indium titanium nitride In$_2$Ti$_4$N$_5$ (R-3m, #166) / r2SCAN meta-GGA / net magnetization 0.0 μB per atom
calcium platinum zinc germanide Ca$_2$Pt$_4$Zn$_3$Ge (P-4m2, #115) / r2SCAN meta-GGA / abs. cross section per particle volume (small sphere in water, 400–700 nm) 23 μm²/μm³ / abs. cross section per particle volume (small sphere in water, 700–1350 nm) 4.2 μm²/μm³
intermetallic MgCuIn$_2$ (P4mm, #99) / r2SCAN meta-GGA / average volume per atom 20 A^3/atom
Pd(111)/A-type sesquioxide-type La$_2$O$_3$(0001) interface / r2SCAN+rVV10 with HSE06 band edges / electron Schottky barrier 2.95 eV